1. AlF₃ in P4/nmm: r2SCAN, of the electrons alone, at long wavelengths birefringence 0.003, refractive index 1.360 [expt.: AlF3 (R-3c): refractive index = 1.38 (average index)]
2. Sr₃Ta₆Si₄O₂₆ in P-62m: r2SCANh, of the electrons alone, at long wavelengths birefringence 0.144, refractive index 1.899
3. Li₂Si₂O₅ in Ccc2: HSE06, of the electrons alone, at long wavelengths birefringence 0.012, refractive index 1.536 [expt.: refractive index = 1.55 (orthorhombic, at 589 nm, middle principal value)]
4. β-Lu₂Si₂O₇: r2SCANh, of the electrons alone, at long wavelengths birefringence 0.058, refractive index 1.735 [expt.: Lu2Si2O7 (C2/m): refractive index = 1.74 (Ce-doped)]
5. Sc₂TiO₅ in Pnma: r2SCAN, of the electrons alone, at long wavelengths birefringence 0.113, refractive index 2.431
6. ZnMo₃O₇ in R3: r2SCANh, of the electrons alone, at long wavelengths birefringence 0.355, refractive index 2.673
7. diaspore (AlO(OH)) in Pnma: r2SCAN, of the electrons alone, at long wavelengths birefringence 0.049, refractive index 1.708 [expt.: size of the birefringence = 0.048 (diaspore, at 589 nm, gamma minus alpha), refractive index = 1.75 (diaspore, at 589 nm)]
8. In₃AlP₄ in I-42m: HSEsol, of the electrons alone, at long wavelengths birefringence 0.009, refractive index 2.936
9. LiSi₂As₃ in Cmc2₁: r2SCANh, of the electrons alone, at long wavelengths birefringence 0.196, refractive index 3.051
10. Sr(BrO₃)₂ in P2₁: r2SCAN, of the electrons alone, at long wavelengths birefringence 0.149, refractive index 1.665
11. HfTi₂O₆ in C2/m: r2SCAN, of the electrons alone, at long wavelengths birefringence 0.151, refractive index 2.314
12. Th₂N₂Te in I4/mmm: r2SCANh, of the electrons alone, at long wavelengths birefringence 0.209, refractive index 2.836
13. MgZn₂Se₃ in Cc: HSEsol, of the electrons alone, at long wavelengths birefringence 0.009, refractive index 2.336
14. Sr₂Ge₃O₈ in P2₁/c: r2SCAN0, of the electrons alone, at long wavelengths birefringence 0.039, refractive index 1.648
15. MnPdO4 in P21/c: PBEsol+U, on the structure from r2SCAN, of the electrons alone, at long wavelengths birefringence 0.245, refractive index 4.643